CsScSb2 (space group P-6m2) / r2SCAN / total magnetic moment: 0.00 μB/formula unit
Ba2MgB6O12 (space group R-3) / HSE06 / total magnetic moment: 0.00 μB/formula unit
MgVBe2 (space group Pmm2) / r2SCAN (remark: the magnetic order is undecided) / total magnetic moment: 0.00 μB/formula unit
LaNiF7 (space group P312) / r2SCAN+U / total magnetic moment: 0.00 μB/formula unit
Ho2InGe2 (space group P4/mbm) / r2SCAN (remark: 4f moments left out) / total magnetic moment: 0.00 μB/formula unit
Ni3Sn4 (space group C2/m) / PBEsol / total magnetic moment: 0.00 μB/formula unit
elpasolite Rb2NaNiF6 / PBE+U / total magnetic moment: 3.0 μB/formula unit
MnFePd6 (space group P4/mmm) / RPBE / total magnetic moment: 8.83 μB/formula unit
PtNO2F6 (space group Cmmm) / BLYP+SOC (remark: doubtful: the run may have ended in a false, metastable or unconverged electronic or spin state) / total magnetic moment: 0.01 μB/formula unit
La5Ru2 (space group C2/c) / r2SCAN / total magnetic moment: 0.00 μB/formula unit
CoNi2Cu2 (space group R-3m) / r2SCAN (remark: the magnetic order is undecided) / total magnetic moment: 0.00 μB/formula unit
CoIr2 (space group P-3m1) / WC (remark: doubtful; other calculations of this phase find no net moment) / total magnetic moment: 1.45 μB/formula unit
TaMoIrCo5 (space group Amm2) / PBE (remark: another spin order may be lower) / total magnetic moment: 1.73 μB/formula unit
SrFeNiAs2 (space group I-4m2) / r2SCAN / total magnetic moment: 0.00 μB/formula unit
Hf2MoTiO8 (space group P-4m2) / PBEsol (remark: another spin order may be lower) / total magnetic moment: 1.96 μB/formula unit
TlPdF6 (space group P-1) / r2SCAN+rVV10 / total magnetic moment: 0.00 μB/formula unit
CrTiVS4 (space group Cm) / r2SCAN / total magnetic moment: 0.00 μB/formula unit
In3B4 (space group P-1) / r2SCAN / total magnetic moment: 0.00 μB/formula unit
BiMoS3 (space group P-3) / r2SCAN+rVV10 / total magnetic moment: 0.00 μB/formula unit
PtGe2 (space group Pa-3) / r2SCAN / total magnetic moment: 0.00 μB/formula unit
geikielite (MgTiO3) (space group R-3) / HSE06+D3 / total magnetic moment: 0.00 μB/formula unit
Zr6Au5In (space group Immm) / r2SCAN / total magnetic moment: 0.00 μB/formula unit
BeZr6I12 (space group R-3) / r2SCAN+rVV10 / total magnetic moment: 0.00 μB/formula unit
Be3Sc2Th3O12 (space group Ia-3d) / r2SCAN / total magnetic moment: 0.00 μB/formula unit
TiSi2O3N2 (space group Cmcm) / r2SCAN / total magnetic moment: 0.00 μB/formula unit
MgB36N36 (space group P-3m1) / r2SCAN+rVV10 / total magnetic moment: 0.00 μB/formula unit
La2GdO3 (space group P-3m1) / r2SCAN / total magnetic moment: 0.00 μB/formula unit
BaMg5Sn2 (space group Immm) / r2SCAN / total magnetic moment: 0.00 μB/formula unit
Th2MnN3 (space group C2/m) / r2SCAN+rVV10 / total magnetic moment: 0.00 μB/formula unit
Li4Pr4OsMo7O32 (space group P1) / r2SCANh (remark: 4f moments left out; the magnetic order is undecided) / total magnetic moment: 2.00 μB/formula unit
HfV2Se4 (space group Imma) / HSE06 / total magnetic moment: 0.00 μB/formula unit
Ag8Hg3Sn4WSe16 (space group P1) / r2SCAN+rVV10 / total magnetic moment: 0.00 μB/formula unit